compound & space group & theory & remark & result \\
\hline
monoclinic P₄ScYZr₂ & P2/m & DFT (r2SCAN) & - & second-order elastic constant C46 29.9 GPa \\
Sc2TiO5 & Cmc21 & DFT (r2SCAN) & - & second-order elastic constant C44 87.7 GPa; second-order elastic constant C55 85.7 GPa; second-order elastic constant C66 35.8 GPa \\
rhombohedral O₂₄P₆Sn₃W & R3 & DFT (r2SCAN) & - & second-order elastic constant C15 -1.4 GPa \\
tetragonal K₄O₄Ru & I4/m & DFT (r2SCAN) & - & second-order elastic constant C11 58.3 GPa; second-order elastic constant C12 15.3 GPa; second-order elastic constant C13 22.8 GPa; second-order elastic constant C33 79.8 GPa; second-order elastic constant C44 9.2 GPa; second-order elastic constant C66 27.7 GPa \\
orthorhombic AuHf₅Rh₆ & Immm & DFT (r2SCAN) & - & second-order elastic constant C11 267 GPa; second-order elastic constant C12 167 GPa; second-order elastic constant C13 149 GPa; second-order elastic constant C22 252 GPa; second-order elastic constant C23 173 GPa; second-order elastic constant C33 275 GPa \\
Bi2GeS4 & R-3m & r2SCAN+rVV10 & - & second-order elastic constant C11 103 GPa; second-order elastic constant C12 27.4 GPa; second-order elastic constant C13 21.5 GPa; second-order elastic constant C33 44.1 GPa; second-order elastic constant C44 20.4 GPa; second-order elastic constant C14 9.4 GPa \\
monoclinic GaSnSr₂ & P2₁/m & DFT (r2SCAN) & - & second-order elastic constant C11 66.5 GPa; second-order elastic constant C12 17.3 GPa; second-order elastic constant C13 20.4 GPa; second-order elastic constant C22 77.1 GPa; second-order elastic constant C23 18.4 GPa; second-order elastic constant C33 62.7 GPa \\
orthorhombic CaIrMg₄ & Pmma & DFT (r2SCAN) & - & second-order elastic constant C44 31.5 GPa; second-order elastic constant C55 25.6 GPa; second-order elastic constant C66 34.5 GPa \\
monoclinic Ca₃Cu₂O₆Sr & Cm & DFT (r2SCAN) & - & second-order elastic constant C11 244 GPa; second-order elastic constant C12 108 GPa; second-order elastic constant C13 61.9 GPa; second-order elastic constant C22 259 GPa; second-order elastic constant C23 48.5 GPa; second-order elastic constant C33 179 GPa \\
Zr4AlGe & P4/mcc & DFT (r2SCAN) & - & second-order elastic constant C11 180 GPa; second-order elastic constant C12 74.1 GPa; second-order elastic constant C13 76.3 GPa; second-order elastic constant C33 221 GPa; second-order elastic constant C44 95.3 GPa; second-order elastic constant C66 69.1 GPa \\
triclinic AgBi₂F₁₂ & P1̄ & r2SCAN+rVV10 & - & second-order elastic constant C45 0.7 GPa; second-order elastic constant C46 -2.3 GPa; second-order elastic constant C56 -1.7 GPa \\
NASICON-type lithium iron(III) phosphate & - & r2SCAN+U & - & second-order elastic constant C15 4.2 GPa \\
orthorhombic Mg₄Mo₃O₁₂ & Pnma & r2SCAN+U & - & second-order elastic constant C44 42.7 GPa; second-order elastic constant C55 57.9 GPa; second-order elastic constant C66 43.3 GPa \\
hexagonal caesium carbonate & P6₃/mmc & DFT (r2SCAN) & elastically unstable & second-order elastic constant C11 60.1 GPa; second-order elastic constant C12 28.0 GPa; second-order elastic constant C13 19.9 GPa; second-order elastic constant C33 24.2 GPa; second-order elastic constant C44 -12.2 GPa \\
rhombohedral CaO₂Sr & R3̄m & DFT (r2SCAN) & - & second-order elastic constant C11 189 GPa; second-order elastic constant C12 59.1 GPa; second-order elastic constant C13 60.3 GPa; second-order elastic constant C33 195 GPa; second-order elastic constant C44 71.7 GPa; second-order elastic constant C14 3.2 GPa \\
monoclinic Cu₂Mg₃Sr₂ & C2/m & DFT (r2SCAN) & - & second-order elastic constant C46 2.9 GPa \\